First-principles data

PBEsol+DMFT gives GeTiZr (I4/mmm, no. 139) an electronic heat capacity coefficient γ of 9.444 mJ/(mol K²). PBEsol+DMFT predicts that CHf2N3Nb2 (Pmmm, no. 47) has an electronic heat capacity coefficient γ of 7.984 mJ/(mol K²). r²SCAN, quasi-harmonic to first order, at constant pressure, with the electrons' part, if any gives Er2O2(SO4) (C2/c) a heat capacity at constant pressure at 300 K by r2SCAN of 159.3 J/(mol K). r²SCAN+U, quasi-harmonic to first order, at constant pressure, with the electrons' part, if any gives Mg2NiO8Ta2 (C2/c, no. 15) a heat capacity at constant pressure at 300 K by r2SCAN+U of 243 J/(mol K). PBEsol+DMFT gives CuO3Y (R-3c, no. 167) an electronic heat capacity coefficient γ of 4.170 mJ/(mol K²). DFT (r2SCAN) gives AlNi9V2 (P4/mmm, no. 123) an energy above hull of 24 meV/atom, a cohesive energy of 4.85 eV/atom, a states at Fermi level of 0.70 per eV per atom, an unenhanced Sommerfeld coefficient of 19.9 mJ/(mol K²) and a density of 8.34 g/cm³. PBEsol+DMFT predicts that MoV (Pm-3m, no. 221) has an electronic heat capacity coefficient γ of 3.450 mJ/(mol K²). DFT (r2SCAN) gives Pt5Sc6 (Immm, no. 71) an energy above hull of 26 meV/atom, a cohesive energy of 6.00 eV/atom, a states at Fermi level of 0.54 per eV per atom, an unenhanced Sommerfeld coefficient of 14.1 mJ/(mol K²), a density of 9.98 g/cm³ and a formation energy with spin-orbit coupling of -1.203 eV/atom. r²SCAN+rVV10 gives AsGaInP (R3m, no. 160) a vibrational entropy (50 K) of 18.4 J/(mol K), a vibrational entropy (100 K) of 46.8 J/(mol K), a vibrational entropy (200 K) of 96.0 J/(mol K), a vibrational entropy (298 K) of 131.2 J/(mol K), a vibrational entropy (600 K) of 197.6 J/(mol K) and a vibrational entropy (1000 K) of 248.0 J/(mol K). a learned potential, quasi-harmonic to first order, at constant pressure, without any electrons' part, on a structure that the potential relaxed and DFT didn't predicts that AgAlO2 (R-3m, no. 166) has a heat capacity at constant pressure at 300 K by a learned potential of 73.2 J/(mol K). r²SCAN, harmonic gives LaN3Ta (P21/c, no. 14) a ratio of the lowest phonon gap's upper edge to its lower (1 if there is no gap) by r2SCAN of 1, a zero-point energy by r2SCAN of 64.9 meV per atom and a vibrational entropy at 298 K by r2SCAN of 107.5 J/(mol K). DFT (r2SCAN) predicts that CaY2Au4In (R-3m) has an energy above hull of 52 meV/atom, a cohesive energy of 4.13 eV/atom, a states at Fermi level of 0.43 per eV per atom, an unenhanced Sommerfeld coefficient of 8.16 mJ/(mol K²), a density of 10.56 g/cm³ and a formation energy with spin-orbit coupling of -0.840 eV/atom. PBEsol+DMFT gives Sr2Ca2Ru4SiGe3 (I4mm) (+2.4% biaxial strain in the (001) plane, other dimensions held) an electronic heat capacity coefficient γ of 9.80 mJ/(mol K²). r²SCAN, harmonic, at constant volume predicts that Mg4N4Ti (P-1, no. 2) has a harmonic heat capacity at 298 K by r2SCAN of 163.8 J/(mol K). DFT (r2SCAN) gives Al2C3Cr5 (R-3m, no. 166) an energy above hull of 18 meV/atom, a cohesive energy of 4.83 eV/atom, a states at Fermi level of 0.49 per eV per atom, an unenhanced Sommerfeld coefficient of 11.5 mJ/(mol K²) and a density of 5.36 g/cm³. PBEsol+DMFT gives PdTa3 (Pm-3n, no. 223) an electronic heat capacity coefficient γ of 7.840 mJ/(mol K²). r²SCAN+rVV10 gives Ba3Au2 (R-3m) an energy above hull of 42 meV/atom, a cohesive energy of 3.45 eV/atom, a states at Fermi level of 0.40 per eV per atom, an unenhanced Sommerfeld coefficient of 4.70 mJ/(mol K²), a density of 6.21 g/cm³ and a formation energy with spin-orbit coupling of -0.577 eV/atom. DFT (r2SCAN) predicts that Ba8RhPdPt2 (Cmmm) has an energy above hull of 10 meV/atom, a cohesive energy of 3.62 eV/atom, a states at Fermi level of 0.43 per eV per atom, an unenhanced Sommerfeld coefficient of 12.1 mJ/(mol K²), a density of 5.44 g/cm³ and a formation energy with spin-orbit coupling of -0.497 eV/atom. DFT (r2SCAN) predicts that Sr2Rh4SnSb3 (P-4m2) has an energy above hull of 0.0 meV/atom, a cohesive energy of 4.40 eV/atom, a states at Fermi level of 0.55 per eV per atom, an unenhanced Sommerfeld coefficient of 13.0 mJ/(mol K²), a density of 8.07 g/cm³ and a formation energy with spin-orbit coupling of -0.766 eV/atom. PBEsol+DMFT predicts that a (1 1 0)-oriented MoNiTi2 surface (P4/mmm, no. 123) (4.4 Å film) has an electronic heat capacity coefficient γ of 13.020 mJ/(mol K²). PBEsol+DMFT gives AlB2Ni2 (P2/m, no. 10) an electronic heat capacity coefficient γ of 2.695 mJ/(mol K²). r²SCAN+U gives Ba3MnO6Sb2 (P-3m1, no. 164) an energy above hull of 106 meV/atom, a states at Fermi level of 0.19 per eV per atom, an unenhanced Sommerfeld coefficient of 5.3 mJ/(mol K²), a density of 6.35 g/cm³ and a formation energy with spin-orbit coupling of -2.233 eV/atom. DFT (r2SCAN) predicts that GaPSSe3 (P1, no. 1) has a lowest optical phonon at the zone centre (negative if imaginary) of 61.33 cm⁻¹, a mean linear thermal expansion coefficient at 300 K of 12.56 10⁻⁶/K, a mean Grüneisen parameter at 300 K of 0.572, a heat capacity at constant pressure at 300 K of 135.54 J/(mol K) and an entropy at 298.15 K of 198.78 J/(mol K). PBEsol+DMFT predicts that the (001) surface of Co2PdNi2 (I4/mmm) (8.8 Å film) has an electronic heat capacity coefficient γ of 236.90 mJ/(mol K²). DFT (r2SCAN) predicts that ScAu2In (Fm-3m) has an energy above hull of 17 meV/atom, a cohesive energy of 4.00 eV/atom, a states at Fermi level of 0.43 per eV per atom, an unenhanced Sommerfeld coefficient of 4.04 mJ/(mol K²), a density of 12.02 g/cm³ and a formation energy with spin-orbit coupling of -0.698 eV/atom. DFT (r2SCAN) predicts that Hf2Si2V (P4/mbm, no. 127) has an energy above hull of 37 meV/atom, a cohesive energy of 6.12 eV/atom, a states at Fermi level of 0.44 per eV per atom, an unenhanced Sommerfeld coefficient of 5.15 mJ/(mol K²), a density of 9.36 g/cm³ and a formation energy with spin-orbit coupling of -0.779 eV/atom. DFT (r2SCAN) gives Pt7Sn (Fm-3m, no. 225) an energy above hull of 10 meV/atom, a cohesive energy of 5.56 eV/atom, a states at Fermi level of 1.17 per eV per atom, an unenhanced Sommerfeld coefficient of 22.08 mJ/(mol K²), a density of 19.5 g/cm³ and a formation energy with spin-orbit coupling of -0.161 eV/atom. DFT (r2SCAN) gives BiO4Re (Cmcm, no. 63) an energy above hull of 3 meV/atom, a cohesive energy of 5.11 eV/atom, a states at Fermi level of 0.17 per eV per atom, an unenhanced Sommerfeld coefficient of 2.34 mJ/(mol K²), a density of 9.57 g/cm³ and a formation energy with spin-orbit coupling of -1.496 eV/atom. DFT (r2SCAN) predicts that AsNiSc (F-43m, no. 216) has a lowest optical phonon at the zone centre (negative if imaginary) of 208.5 cm⁻¹, a mean linear thermal expansion coefficient at 300 K of 10.12 10⁻⁶/K, a mean Grüneisen parameter at 300 K of 1.639, a heat capacity at constant pressure at 300 K of 69.93 J/(mol K) and an entropy at 298.15 K of 83.82 J/(mol K). DFT (r2SCAN) gives Sc2Zr3 (R-3m, no. 166) an energy above hull of 90 meV/atom, a cohesive energy of 4.95 eV/atom, a states at Fermi level of 1.39 per eV per atom, an unenhanced Sommerfeld coefficient of 16.40 mJ/(mol K²) and a density of 5.08 g/cm³. DFT (r2SCAN) gives Sr3Pt7Si2 (R-3m) an energy above hull of 0.0 meV/atom, a cohesive energy of 5.53 eV/atom, a states at Fermi level of 0.33 per eV per atom, an unenhanced Sommerfeld coefficient of 9.2 mJ/(mol K²), a density of 12.27 g/cm³ and a formation energy with spin-orbit coupling of -0.953 eV/atom. DFT (r2SCAN) gives Ba4Nb3O10 (I4/mmm, no. 139) an isochoric heat capacity (50 K) of 70 J/(mol K), an isochoric heat capacity (100 K) of 167 J/(mol K), an isochoric heat capacity (200 K) of 294 J/(mol K), an isochoric heat capacity (298 K) of 352 J/(mol K), an isochoric heat capacity (600 K) of 403 J/(mol K) and an isochoric heat capacity (1000 K) of 416 J/(mol K).